ScTaO2Te2 [P3m1] by PBE+D3(BJ) → conventional cell volume (6 atoms) 114.1 Å³, volume per atom 19.01 Å³
HgCr2Se4 [Fd-3m] by revPBE+D3 (remark: D3 may have made this false) → conventional cell volume 1212 Å³, number of formula units Z 8, volume per atom 21.64 Å³